DFT results

Calculations on the Co-Ni-Ag compound CoNiAg14 (Cmmm, #65) with DFT (PBEsol) yield a unit cell volume of 508.8 Å³, a number of atoms in the cell of 32 and a volume per atom of 15.90 Å³.